{"compound": "ZrTiPt2Si2", "space_group": "P-4m2", "method": "MACE-MPA-0+D3(BJ) (machine-learned potential)", "lowest optical phonon at the zone centre (negative if imaginary) [cm⁻¹]": 102.3}
{"compound": "hexagonal LuCuSn", "space_group": "P63mc", "method": "HSE06 hybrid DFT", "lowest optical phonon at the zone centre (negative if imaginary) [cm⁻¹]": 89.80}
{"compound": "orthorhombic ordered SnS0.5Te0.5", "space_group": "Pmn21", "method": "r²SCAN+rVV10", "lowest optical phonon at the zone centre (negative if imaginary) [cm⁻¹]": 31.77}
{"compound": "hexagonal Sc2CSb", "space_group": "P63/mmc", "method": "MACE-MPA-0 (machine-learned potential)", "lowest optical phonon at the zone centre (negative if imaginary) [cm⁻¹]": 57.89}
{"compound": "Ti2ZnN", "space_group": "R-3m", "method": "DFT (PBEsol)", "lowest optical phonon at the zone centre (negative if imaginary) [cm⁻¹]": 130.1, "resistivity from phonons at 300 K (in the basal plane) [μΩ cm]": 33.49, "resistivity from phonons at 300 K (along c) [μΩ cm]": 39.37, "electron-phonon coupling constant λ": 0.546, "electrons' mean free path at 300 K [nm]": 3.762}
{"compound": "BC8 Si", "system": "+1.5% biaxial strain in the (110) plane", "method": "spline MEAM (force field)", "lowest optical phonon at the zone centre (negative if imaginary) [cm⁻¹]": 127.8}
{"compound": "rhombohedral ZnPbO3", "space_group": "R32", "method": "DFT (PBEsol)", "lowest optical phonon at the zone centre (negative if imaginary) [cm⁻¹]": 94.69}
{"compound": "trigonal ordered Pb2SnSe0.5Te2.5", "space_group": "P3m1", "method": "MACE-MPA-0 (machine-learned potential)", "lowest optical phonon at the zone centre (negative if imaginary) [cm⁻¹]": 21.96}
{"compound": "rhombohedral InAl5P6", "space_group": "R3", "system": "on the lattice of InGa5P6", "method": "DFT (PBEsol)", "lowest optical phonon at the zone centre (negative if imaginary) [cm⁻¹]": 78.71}
{"compound": "GeSi5", "space_group": "I-4m2", "method": "r2SCAN meta-GGA", "lowest optical phonon at the zone centre (negative if imaginary) [cm⁻¹]": 117.8, "mean lattice thermal conductivity at 300 K [W/(m K)]": 68.75, "lattice thermal conductivity across the c axis at 300 K [W/(m K)]": 74.43, "mean lattice thermal conductivity at 300 K with a single isotope of each element [W/(m K)]": 76.78}
{"compound": "monoclinic Cs2Cd2SPo2", "space_group": "C2/m", "system": "+1% uniaxial strain along [001]", "method": "r2SCAN meta-GGA", "lowest optical phonon at the zone centre (negative if imaginary) [cm⁻¹]": 32.96}
{"compound": "Sb4SSe5", "space_group": "C2/m", "method": "DFT (PBEsol)", "lowest optical phonon at the zone centre (negative if imaginary) [cm⁻¹]": -54.24}